Computed values

Calculations on Ba2Pd6BSb (R-3m, #166) with r2SCAN yield a calculated band gap of 0.00 eV.
With r2SCAN, we obtain for Ca2GeB2O7 (P-42_1m, #113) (temperature: 300 K) a lattice thermal conductivity (a) of 7.6 W/(m K), a lattice thermal conductivity (b) of 7.6 W/(m K) and a lattice thermal conductivity (c) of 6.2 W/(m K).
With WC, we obtain for platinum(110) (I4/mmm, #139) (11.9-Å-thick slab) a density of states within about 0.2 eV of the Fermi level of 1.190 states/eV per atom.
With PBEsol, we obtain for tantalum-site nickel in Ta2Co (I4/mcm, #140) (1 of 16 replaced) a density of states within about 0.4 eV of the Fermi level of 0.906 states/eV per atom.
Calculations on YAg6Ga2 (P4/mmm) with r2SCAN yield a mean Bader charge (Y) of 1.70 e, a mean Bader charge (Ag) of -0.16 e and a mean Bader charge (Ga) of -0.35 e.
Calculations on ScAuV2O7 (C2, #5) with r²SCAN-L yield a calculated smallest direct gap of 1.998 eV.
Calculations on Ca3Cr2(SeO3)6 (R-3c, #167) with HSE06 yield a sizes of the largest moments within atomic spheres (Cr) of 2.48 μB.
With PBEsol, we obtain for SnGe2SiO8 (Immm, #71) a calculated band gap of 1.96 eV.
Calculations on BaMg2Ag4 (I4/mmm, #139) with r²SCAN, for the best-conducting or the mean polarisation yield an energy of the lowest plasmon for the best-conducting or the mean polarisation of 7.67 eV.
With r2SCAN, we obtain for barium pyroarsenate (P-1, #2) a bulk modulus of 45 GPa.
With r²SCAN+rVV10, we obtain for SiNF (Pmn21) an isochoric specific heat at 298 K of 0.737 J/(g K).
Calculations on CaMg3Ag2 (P6/mmm, #191) with r2SCAN yield a plasma frequency of 5.88 eV, a rms Fermi velocity of 8.65 ×10⁵ m/s, a resistivity times mean free path of 13.3 ×10⁻¹⁶ Ω m², a lowest plasma frequency of 5.13 eV, a highest plasma frequency of 7.13 eV and a resistivity times mean free path along best axis of 9.72 ×10⁻¹⁶ Ω m².